- Ca0.1Sr0.9WO4 (No. 88), statistically disordered mixed crystal: r2SCAN meta-GGA ΔH_f -2.89 eV/atom